Formula; Space group; Case; Theory; Remark; Result
Fm-3m Cs2ZrCl6(111) on P21/m V2O5(001); -; -; r2SCAN+rVV10 with HSE06 band edges; -; "ΔEv (film relative to the substrate) 1.75 eV; ΔEc (film relative to the substrate) 3.84 eV"
PtKH2Cl8; P-1, #2; -; r2SCAN+rVV10; -; "me* (17° from [100]) 9.7 m_0; electron effective mass m* along a direction tilted 18° from the reciprocal axis b* 22 m_0"
Mo13W3; Amm2, #38; -; r²SCAN; -; enthalpy of formation 0.00 eV/atom
Zn3Mg6Sr; P2_1/m, #11; -; r²SCAN; -; "Mg–Zn nearest-neighbor distance 2.69 Å; shortest Zn–Zn bond length 2.70 Å; Sr–Zn nearest-neighbor distance 3.21 Å"
Rh3W; I4/mmm, #139; -; HSEsol; without LO-TO splitting; ω_max(Γ) 251 cm⁻¹
CoSc4Ge8(013) surface; Pmm2, #25; spin-paired calculation; GGA-PBEsol; -; surface energy σ 1.21 J m⁻²
BaIrSn; P4/nmm; on the lattice of BaIrGe; AM05; -; DOS within ~0.2 eV of EF 0.801 states/eV per atom
InSe(0001) (P6_3/mmc) covered by Ca4P2O(101) (I4/mmm); -; -; r2SCAN+rVV10; -; "W_sep 0.530 J m⁻²; closest atomic contact across the interface 2.30 Å; interface dipole -1.48 eV"
KRbGeTeSe2; C2/m, #12; -; r2SCAN+rVV10; -; Se 4p-band center vs. VBM (occupied states) -1.68 eV
L11 CuNi; -; -; r²SCAN; -; "average Bader charge of Ni -0.05 e; average Bader charge of Cu 0.05 e"
AlMgBa2; Imm2, #44; -; r²SCAN; -; "Mg–Al nearest-neighbor distance 2.85 Å; Ba–Al nearest-neighbor distance 3.60 Å"
CuYBaTe2Se; Cmcm, #63; nitrogen substituting for tellurium; r2SCAN+rVV10 with HSE06 band edges; further charges may be stable; "ZPL energy for electron capture by the 0 charge state 1.07 eV; lattice relaxation energy for electron capture by the 0 charge state 0.31 eV; mean phonon energy of the q → q − 1 electron-capture transition with q = 0 33 meV; Huang–Rhys factor (lower bound) for electron capture in the 0 charge state 9.3; classical NMP barrier (e⁻ capture, initial charge state 0) 0.47 eV; free-to-bound emission peak (radiative electron capture, initial q = 0) 0.76 eV"
a-Al25.1Hf12.4O62.5; -; -; r2SCAN+rVV10; a learned potential made the glass; "ρ 5.678 g/cm³; modulus of elasticity 156.777 GPa; mean cationic coordination number ⟨CN⟩ 5.196; mean bond length 1.930 Å; per-atom formation energy -3.402 eV/atom"
Sn2TiSe6; C2/m, #12; -; optB86b-vdW; -; mean atomic volume 24.8 Å3/atom
ScAgGa; P63/mmc; -; r²SCAN; -; "mean Sc Bader volume 11.9 Å^3; mean Ag Bader volume 23.1 Å^3; mean Ga Bader volume 20.1 Å^3"
GaCu2Ca5; I4/mcm, #140; -; r²SCAN; -; "Ga NQCC (absolute value) 4.44 MHz; Ga NQR frequency ν_NQR (highest line) 2.22 MHz"
orthorhombic HgO; -; -; HSE06+D3; -; wavenumber of the lowest-lying optical phonon at the Brillouin zone centre (negative if imaginary) 36.51 cm⁻¹
CuCr3P4O16; Pm, #6; -; r2SCAN+U; -; "energy above the ground-state hull 41 meV/atom; mass density 3.89 g/cm³"
tetragonal SiS2; I-42d; -1.6% biaxial strain in the (110) plane; r²SCAN; -; calculated minimum direct band gap 3.620 eV
Zn3HfAg2; P4/mmm, #123; keeping the Mg2HfZn3 lattice; LDA; -; DOS within ~0.2 eV of EF 0.419 states/eV per atom
Zn3Ca2S4Se; I-4m2, #119; -; GGA-PBEsol; -; mean atomic volume 23.6 Å3/atom
PdPtSe3S; C2/m, #12; P-1 site ordering, fraction of unlike pairs = 46%; rev-vdW-DF2; doubtful: it relaxed to a cell whose proportions differ from the given one's by over 8%; enthalpy of formation -0.35 eV/atom
Hf3Si; Pm-3n, #223; scandium substituting for hafnium, 1 out of 24; rev-vdW-DF2; -; DOS within ~0.4 eV of EF 1.075 states/eV per atom
AlHfAu2; Fm-3m, #225; -; HSEsol; -; enthalpy of formation -0.55 eV/atom
Ti2WV3C6; P-3m1, #164; -; optB86b-vdW; doubtful: it includes the strain energy of another functional's geometry; enthalpy of formation -0.57 eV/atom
Rb2Ti6O13; C2/m; -; r²SCAN; -; "average surface energy γ_avg of the Wulff particle 0.75 J m⁻²; dominant facet family's share of the equilibrium crystal shape (ECS) area 28 %; flatness of the crystal's equilibrium form 1.18; degree of elongation of the equilibrium particle shape 1.26; sphericity Ψ of the equilibrium particle shape 0.89; formation energy ΔEf for a 5 nm crystallite -3.102 eV/atom"
SnNi4U(110) surface; F-43m, #216; terminated by half a plane of Ni over UNi2Sn; r²SCAN; -; local moment on the uranium atoms nearest the surface 1.93 Bohr magnetons
Zn5Pt2Y4; P2/m, #10; -; r²SCAN; -; "mean Y Bader volume 16.4 Å^3; mean Pt Bader volume 26.0 Å^3; mean Zn Bader volume 23.1 Å^3"
amorphous arsenic-tellurium-selenium (15 at.% As, 34 at.% Te and 51 at.% Se); -; -; r2SCAN+rVV10; a learned potential made the glass; "cv (harmonic, 100 K) 0.202 J/g·K; cv (harmonic, 150 K) 0.230 J/g·K; cv (harmonic, 200 K) 0.243 J/g·K; cv (harmonic, 250 K) 0.250 J/g·K; cv (harmonic, 300 K) 0.253 J/g·K; cv (harmonic, 400 K) 0.257 J/g·K"
InGaSbAs; P4/nmm; -; HISS; -; mean atomic volume 23.6 Å3/atom
InPd3; P6_3/mmc, #194; neutral vacant palladium site, 24-atom supercell, Pd-rich conditions; GGA-PBEsol; -; E_form 1.19 eV
AgTi2; I4/mmm, #139; -; r²SCAN; -; "superconducting transition temperature for μ* = 0.10 0.00 K; superconducting transition temperature for μ* = 0.16 0.00 K"